compound & space group & theory & average interband ε_2 from 800 to 2500 nm & mean absorption cross section per unit volume of a small sphere in water at wavelengths from 700 to 1350 nm [μm² per μm³] & mean absorption cross section per unit volume of a small sphere in water at wavelengths from 400 to 700 nm [μm² per μm³] \\
\hline
SrRh6As4 & No. 187 & r2SCAN & 26.4 & 4.8 & 13.2 \\